Computed values

With DFT-PBE, we obtain for CoAgSn$_2$ (Pmn2$_1$, no. 31) a unit cell volume of 160.5 Å³ and a number of formula units Z of 2.
With PET-OMat-S (machine-learned potential), we obtain for VMo2N3 (P-6m2) a cell volume (12 atoms) of 115.4 Å³.